First-principles data

| Compound | Space group | System | Functional | Result |
|---|---|---|---|---|
| Gd₂BiO₂ | I4/mmm, #139 | - | r2SCAN meta-GGA | N(EF) with SOC 0.14 per eV per atom |
| PaB12 | P63/mmc | (11-21) surface | r2SCAN meta-GGA | specific surface energy 2.60 J/m² |
| Al2Ga2SbAs3 | Pmm2 | +1.5% biaxial strain in the (001) plane | GFN1-xTB (tight binding) | lowest Γ-point phonon frequency excluding acoustic modes (imaginary reported as negative) 20.56 cm-1 |
| Ge₇Se | C2/m, #12 | (1 0 0) facet | r2SCAN meta-GGA | surface ionisation energy 4.71 eV |